Al1 Be1 F5 (P4/n) was studied in r2SCAN meta-GGA, where its density equals 3.15 g/cm3, its energy relative to competing phases equals 18 meV atom⁻¹ and its cohesive energy per atom equals 5.38 eV atom⁻¹.

Sr3CaN2F2 (R-3m) was studied in r2SCAN meta-GGA, where its density equals 4.231 g/cm3, its average nearest-neighbor distance equals 2.543 Å, its lattice constant a equals 7.387 Å, its cell length c equals 18.38 Å, its average distance d<sub>avg</sub> from Sr to the 6 nearest atoms equals 2.627 Å and its average distance d<sub>avg</sub> from Ca to the 6 nearest atoms equals 2.644 Å.